DFT results

Within r2SCAN + SOC, valence-band holes in Mg3SeS2 in No. 71 is found to have a Seebeck coefficient at 300 K and a carrier concentration of 1e+18 cm⁻³ of 580 uV/K, a Seebeck coefficient at 300 K and a carrier concentration of 1e+19 cm⁻³ of 382 uV/K, a Seebeck coefficient at 300 K and a carrier concentration of 1e+20 cm⁻³ of 192 uV/K and a Seebeck coefficient at 300 K and a carrier concentration of 1e+21 cm⁻³ of 52 uV/K. Within HSE06 + SOC, valence-band holes in PtN2S2 in No. 12 is found to have a Seebeck coefficient at 300 K and a carrier concentration of 1e+18 cm⁻³ of 796 uV/K, a Seebeck coefficient at 300 K and a carrier concentration of 1e+19 cm⁻³ of 598 uV/K, a Seebeck coefficient at 300 K and a carrier concentration of 1e+20 cm⁻³ of 400 uV/K and a Seebeck coefficient at 300 K and a carrier concentration of 1e+21 cm⁻³ of 200 uV/K. Within HSE06, valence-band holes in Li3DySb2 in No. 164 is found to have a Seebeck coefficient at 300 K and a carrier concentration of 1e+18 cm⁻³ of 143 uV/K, a Seebeck coefficient at 300 K and a carrier concentration of 1e+19 cm⁻³ of 169 uV/K and a Seebeck coefficient at 300 K and a carrier concentration of 1e+20 cm⁻³ of 48 uV/K. Within HSE06 + SOC, conduction electrons in Ba2YInTe5 in No. 36 is found to have a Seebeck coefficient at 300 K and a carrier concentration of 1e+18 cm⁻³ of -357 uV/K, a Seebeck coefficient at 300 K and a carrier concentration of 1e+19 cm⁻³ of -178 uV/K and a Seebeck coefficient at 300 K and a carrier concentration of 1e+20 cm⁻³ of -63 uV/K. Electrons in AgZn2GaS4 in I-42m was studied in HSE06 + SOC, where its Seebeck coefficient at 300 K and a carrier concentration of 1e+18 cm⁻³ equals -288 uV/K, its Seebeck coefficient at 300 K and a carrier concentration of 1e+19 cm⁻³ equals -116 uV/K and its Seebeck coefficient at 300 K and a carrier concentration of 1e+20 cm⁻³ equals -30 uV/K. Valence-band holes in Ga3AlP4 in No. 121 was studied in r2SCAN + SOC, where its Seebeck coefficient at 300 K and a carrier concentration of 1e+18 cm⁻³ equals 535 uV/K, its Seebeck coefficient at 300 K and a carrier concentration of 1e+19 cm⁻³ equals 340 uV/K, its Seebeck coefficient at 300 K and a carrier concentration of 1e+20 cm⁻³ equals 167 uV/K and its Seebeck coefficient at 300 K and a carrier concentration of 1e+21 cm⁻³ equals 46 uV/K. Within r2SCAN + SOC, conduction electrons in Ga2TeS2 in No. 109 is found to have a Seebeck coefficient at 300 K and a carrier concentration of 1e+18 cm⁻³ of -514 uV/K, a Seebeck coefficient at 300 K and a carrier concentration of 1e+19 cm⁻³ of -319 uV/K, a Seebeck coefficient at 300 K and a carrier concentration of 1e+20 cm⁻³ of -149 uV/K and a Seebeck coefficient at 300 K and a carrier concentration of 1e+21 cm⁻³ of -49 uV/K. Valence-band holes in Sr2GeN2 in No. 64 was studied in r2SCAN + SOC (remark: The undoped crystal's own electrons and holes change the coefficient by 10 μV/K or more up to 10²⁰ per cm³ at 300 K, up to 10²⁰ at 600 K and up to 10²⁰ at 900 K, and the second set's often at heavier doping and lower temperature too. Those values, of which some even have their sign reversed, hang on the overlap, and on giving electrons and holes the same relaxation time. r2SCAN can close a real gap. HSE06 gives these bands a gap of 0.01 eV), where its Seebeck coefficient at 300 K and a carrier concentration of 1e+18 cm⁻³ equals -9 uV/K, its Seebeck coefficient at 300 K and a carrier concentration of 1e+19 cm⁻³ equals 1 uV/K, its Seebeck coefficient at 300 K and a carrier concentration of 1e+20 cm⁻³ equals 54 uV/K and its Seebeck coefficient at 300 K and a carrier concentration of 1e+21 cm⁻³ equals 22 uV/K. Within r2SCAN + SOC, valence-band holes in Cu(C4H4N2)(SCN) in No. 4 is found to have a Seebeck coefficient at 300 K and a carrier concentration of 1e+18 cm⁻³ of 682 uV/K, a Seebeck coefficient at 300 K and a carrier concentration of 1e+19 cm⁻³ of 484 uV/K, a Seebeck coefficient at 300 K and a carrier concentration of 1e+20 cm⁻³ of 288 uV/K and a Seebeck coefficient at 300 K and a carrier concentration of 1e+21 cm⁻³ of 105 uV/K. Valence-band holes in Ag2GaAlTe4 in No. 82 was studied in HSE06 + SOC, where its Seebeck coefficient at 300 K and a carrier concentration of 1e+18 cm⁻³ equals 389 uV/K, its Seebeck coefficient at 300 K and a carrier concentration of 1e+19 cm⁻³ equals 211 uV/K, its Seebeck coefficient at 300 K and a carrier concentration of 1e+20 cm⁻³ equals 102 uV/K and its Seebeck coefficient at 300 K and a carrier concentration of 1e+21 cm⁻³ equals 33 uV/K. Within HSE06 + SOC, conduction electrons in Ge3Si13 in No. 1 is found to have a Seebeck coefficient at 300 K and a carrier concentration of 1e+18 cm⁻³ of -501 uV/K, a Seebeck coefficient at 300 K and a carrier concentration of 1e+19 cm⁻³ of -304 uV/K, a Seebeck coefficient at 300 K and a carrier concentration of 1e+20 cm⁻³ of -125 uV/K and a Seebeck coefficient at 300 K and a carrier concentration of 1e+21 cm⁻³ of -38 uV/K. Within HSE06 + SOC, conduction electrons in BaSrTa2O7 in No. 71 is found to have a Seebeck coefficient at 300 K and a carrier concentration of 1e+18 cm⁻³ of -479 uV/K, a Seebeck coefficient at 300 K and a carrier concentration of 1e+19 cm⁻³ of -281 uV/K, a Seebeck coefficient at 300 K and a carrier concentration of 1e+20 cm⁻³ of -100 uV/K and a Seebeck coefficient at 300 K and a carrier concentration of 1e+21 cm⁻³ of -20 uV/K. Electrons in K2PdF6 in P-3m1 was studied in r2SCAN + SOC, where its Seebeck coefficient at 300 K and a carrier concentration of 1e+18 cm⁻³ equals -793 uV/K, its Seebeck coefficient at 300 K and a carrier concentration of 1e+19 cm⁻³ equals -594 uV/K, its Seebeck coefficient at 300 K and a carrier concentration of 1e+20 cm⁻³ equals -396 uV/K and its Seebeck coefficient at 300 K and a carrier concentration of 1e+21 cm⁻³ equals -197 uV/K. Within r2SCAN + SOC, valence-band holes in K2CuNbSe4 in No. 70 is found to have a Seebeck coefficient at 300 K and a carrier concentration of 1e+18 cm⁻³ of 657 uV/K, a Seebeck coefficient at 300 K and a carrier concentration of 1e+19 cm⁻³ of 458 uV/K, a Seebeck coefficient at 300 K and a carrier concentration of 1e+20 cm⁻³ of 262 uV/K and a Seebeck coefficient at 300 K and a carrier concentration of 1e+21 cm⁻³ of 96 uV/K. Within HSE06 + SOC, valence-band holes in orthorhombic Ba2SiO4 is found to have a Seebeck coefficient at 300 K and a carrier concentration of 1e+18 cm⁻³ of 757 uV/K, a Seebeck coefficient at 300 K and a carrier concentration of 1e+19 cm⁻³ of 559 uV/K, a Seebeck coefficient at 300 K and a carrier concentration of 1e+20 cm⁻³ of 360 uV/K and a Seebeck coefficient at 300 K and a carrier concentration of 1e+21 cm⁻³ of 161 uV/K. Within r2SCAN + SOC, valence-band holes in ZnAu2(CN)8·8H2O in No. 2 (remark: The holes are so heavy that they may hop rather than move in bands, which the calculation assumes) is found to have a Seebeck coefficient at 300 K and a carrier concentration of 1e+18 cm⁻³ of 714 uV/K, a Seebeck coefficient at 300 K and a carrier concentration of 1e+19 cm⁻³ of 515 uV/K, a Seebeck coefficient at 300 K and a carrier concentration of 1e+20 cm⁻³ of 315 uV/K and a Seebeck coefficient at 300 K and a carrier concentration of 1e+21 cm⁻³ of 95 uV/K. Conduction electrons in Ba3AsN in No. 194 was studied in HSE06 + SOC, where its Seebeck coefficient at 300 K and a carrier concentration of 1e+18 cm⁻³ equals -443 uV/K, its Seebeck coefficient at 300 K and a carrier concentration of 1e+19 cm⁻³ equals -253 uV/K, its Seebeck coefficient at 300 K and a carrier concentration of 1e+20 cm⁻³ equals -100 uV/K and its Seebeck coefficient at 300 K and a carrier concentration of 1e+21 cm⁻³ equals -41 uV/K. Within HSE06 + SOC, conduction electrons in VSbO5 in No. 15 is found to have a Seebeck coefficient at 300 K and a carrier concentration of 1e+18 cm⁻³ of -520 uV/K, a Seebeck coefficient at 300 K and a carrier concentration of 1e+19 cm⁻³ of -323 uV/K, a Seebeck coefficient at 300 K and a carrier concentration of 1e+20 cm⁻³ of -143 uV/K and a Seebeck coefficient at 300 K and a carrier concentration of 1e+21 cm⁻³ of -37 uV/K. Within HSE06 + SOC, valence-band holes in Sb2SeS2 in No. 62 is found to have a Seebeck coefficient at 300 K and a carrier concentration of 1e+18 cm⁻³ of 362 uV/K, a Seebeck coefficient at 300 K and a carrier concentration of 1e+19 cm⁻³ of 184 uV/K, a Seebeck coefficient at 300 K and a carrier concentration of 1e+20 cm⁻³ of 65 uV/K and a Seebeck coefficient at 300 K and a carrier concentration of 1e+21 cm⁻³ of 48 uV/K. Valence-band holes in LaO(NO3) in No. 54 was studied in r2SCAN + SOC, where its Seebeck coefficient at 300 K and a carrier concentration of 1e+18 cm⁻³ equals 679 uV/K, its Seebeck coefficient at 300 K and a carrier concentration of 1e+19 cm⁻³ equals 481 uV/K, its Seebeck coefficient at 300 K and a carrier concentration of 1e+20 cm⁻³ equals 285 uV/K and its Seebeck coefficient at 300 K and a carrier concentration of 1e+21 cm⁻³ equals 114 uV/K. Conduction electrons in IrPTe in No. 198 was studied in HSE06 + SOC, where its Seebeck coefficient at 300 K and a carrier concentration of 1e+18 cm⁻³ equals -437 uV/K, its Seebeck coefficient at 300 K and a carrier concentration of 1e+19 cm⁻³ equals -244 uV/K, its Seebeck coefficient at 300 K and a carrier concentration of 1e+20 cm⁻³ equals -88 uV/K and its Seebeck coefficient at 300 K and a carrier concentration of 1e+21 cm⁻³ equals -29 uV/K. Within r2SCAN + SOC, electrons in Zr2FePdSb2 in I-42d (remark: The undoped crystal's own electrons and holes change the coefficient by 10 μV/K or more up to 10¹⁸ per cm³ at 600 K and up to 10¹⁹ at 900 K, and the second set's often at heavier doping and lower temperature too. Those values hang on the gap, and on giving electrons and holes the same relaxation time. HSE06 gives these bands a gap of 1.12 eV) is found to have a Seebeck coefficient at 300 K and a carrier concentration of 1e+18 cm⁻³ of -549 uV/K, a Seebeck coefficient at 300 K and a carrier concentration of 1e+19 cm⁻³ of -353 uV/K, a Seebeck coefficient at 300 K and a carrier concentration of 1e+20 cm⁻³ of -172 uV/K and a Seebeck coefficient at 300 K and a carrier concentration of 1e+21 cm⁻³ of -59 uV/K. Electrons in K2AlF5 in P4/mmm was studied in HSE06 + SOC, where its Seebeck coefficient at 300 K and a carrier concentration of 1e+18 cm⁻³ equals -437 uV/K, its Seebeck coefficient at 300 K and a carrier concentration of 1e+19 cm⁻³ equals -243 uV/K and its Seebeck coefficient at 300 K and a carrier concentration of 1e+20 cm⁻³ equals -86 uV/K. Within r2SCAN + SOC, holes in Pb2As3O6Br in P21/m is found to have a Seebeck coefficient at 300 K and a carrier concentration of 1e+18 cm⁻³ of 662 uV/K, a Seebeck coefficient at 300 K and a carrier concentration of 1e+19 cm⁻³ of 464 uV/K, a Seebeck coefficient at 300 K and a carrier concentration of 1e+20 cm⁻³ of 266 uV/K and a Seebeck coefficient at 300 K and a carrier concentration of 1e+21 cm⁻³ of 73 uV/K. Conduction electrons in KAsOF4 in No. 14 was studied in r2SCAN + SOC, where its Seebeck coefficient at 300 K and a carrier concentration of 1e+18 cm⁻³ equals -471 uV/K, its Seebeck coefficient at 300 K and a carrier concentration of 1e+19 cm⁻³ equals -277 uV/K, its Seebeck coefficient at 300 K and a carrier concentration of 1e+20 cm⁻³ equals -110 uV/K and its Seebeck coefficient at 300 K and a carrier concentration of 1e+21 cm⁻³ equals -25 uV/K. Valence-band holes in BaAu2GeSe2S2 in No. 5 was studied in r2SCAN + SOC (remark: The undoped crystal's own electrons and holes change the coefficient by 10 μV/K or more up to 10¹⁸ per cm³ at 900 K, and the second set's often at heavier doping and lower temperature too. Those values hang on the gap, and on giving electrons and holes the same relaxation time. r2SCAN usually makes a gap too narrow. HSE06 gives these bands a gap of 1.38 eV), where its Seebeck coefficient at 300 K and a carrier concentration of 1e+18 cm⁻³ equals 434 uV/K, its Seebeck coefficient at 300 K and a carrier concentration of 1e+19 cm⁻³ equals 240 uV/K, its Seebeck coefficient at 300 K and a carrier concentration of 1e+20 cm⁻³ equals 82 uV/K and its Seebeck coefficient at 300 K and a carrier concentration of 1e+21 cm⁻³ equals 16 uV/K. Within HSE06 + SOC, valence-band holes in BaLaAuTe2Se in No. 63 is found to have a Seebeck coefficient at 300 K and a carrier concentration of 1e+18 cm⁻³ of 384 uV/K, a Seebeck coefficient at 300 K and a carrier concentration of 1e+19 cm⁻³ of 201 uV/K, a Seebeck coefficient at 300 K and a carrier concentration of 1e+20 cm⁻³ of 89 uV/K and a Seebeck coefficient at 300 K and a carrier concentration of 1e+21 cm⁻³ of 28 uV/K. Conduction electrons in BaAl4Sb2O12 in No. 87 was studied in r2SCAN + SOC, where its Seebeck coefficient at 300 K and a carrier concentration of 1e+18 cm⁻³ equals -394 uV/K, its Seebeck coefficient at 300 K and a carrier concentration of 1e+19 cm⁻³ equals -204 uV/K and its Seebeck coefficient at 300 K and a carrier concentration of 1e+20 cm⁻³ equals -64 uV/K. Conduction electrons in Sr2Mg(BO3)2 in No. 12 was studied in r2SCAN + SOC, where its Seebeck coefficient at 300 K and a carrier concentration of 1e+18 cm⁻³ equals -446 uV/K, its Seebeck coefficient at 300 K and a carrier concentration of 1e+19 cm⁻³ equals -253 uV/K, its Seebeck coefficient at 300 K and a carrier concentration of 1e+20 cm⁻³ equals -95 uV/K and its Seebeck coefficient at 300 K and a carrier concentration of 1e+21 cm⁻³ equals -34 uV/K. Within r2SCAN + SOC, conduction electrons in MgCd4Te5 in No. 119 is found to have a Seebeck coefficient at 300 K and a carrier concentration of 1e+18 cm⁻³ of -224 uV/K, a Seebeck coefficient at 300 K and a carrier concentration of 1e+19 cm⁻³ of -77 uV/K and a Seebeck coefficient at 300 K and a carrier concentration of 1e+20 cm⁻³ of -21 uV/K. Within r2SCAN + SOC, valence-band holes in Li2BaSi in No. 59 (remark: The undoped crystal's own electrons and holes change the coefficient by 10 μV/K or more up to 10²⁰ per cm³ at 300 K, up to 10²⁰ at 600 K and up to 10²⁰ at 900 K, and the second set's often at heavier doping and lower temperature too. Those values hang on the overlap, and on giving electrons and holes the same relaxation time. r2SCAN can close a real gap. HSE06 gives these bands no gap) is found to have a Seebeck coefficient at 300 K and a carrier concentration of 1e+18 cm⁻³ of 14 uV/K, a Seebeck coefficient at 300 K and a carrier concentration of 1e+19 cm⁻³ of 15 uV/K, a Seebeck coefficient at 300 K and a carrier concentration of 1e+20 cm⁻³ of 23 uV/K and a Seebeck coefficient at 300 K and a carrier concentration of 1e+21 cm⁻³ of 18 uV/K. Electrons in OsGe2 in C2/m was studied in r2SCAN + SOC (remark: The undoped crystal's own electrons and holes change the coefficient by 10 μV/K or more up to 10²⁰ per cm³ at 300 K, up to 10²⁰ at 600 K and up to 10²¹ at 900 K, and the second set's often at heavier doping and lower temperature too. Those values, of which some even have their sign reversed, hang on the overlap, and on giving electrons and holes the same relaxation time. HSE06 gives these bands a gap of 0.22 eV), where its Seebeck coefficient at 300 K and a carrier concentration of 1e+18 cm⁻³ equals 38 uV/K, its Seebeck coefficient at 300 K and a carrier concentration of 1e+19 cm⁻³ equals 34 uV/K, its Seebeck coefficient at 300 K and a carrier concentration of 1e+20 cm⁻³ equals -10 uV/K and its Seebeck coefficient at 300 K and a carrier concentration of 1e+21 cm⁻³ equals -49 uV/K.